- hafnium monohydride (F-43m), element: H: a learned potential, harmonic, on a structure that the potential relaxed and DFT didn't lowest optical phonon at Γ (negative if imaginary) by a learned potential 1234 cm⁻¹, highest phonon at Γ without the LO shift by a learned potential 1234 cm⁻¹, lowest phonon among the waves that double the cell (negative if imaginary) by a learned potential 63 cm⁻¹, most imaginary phonon (negative, or 0 if there is none) by a learned potential 0 cm⁻¹, top of the phonon spectrum by a learned potential 1234 cm⁻¹, mean phonon frequency by a learned potential 659 cm⁻¹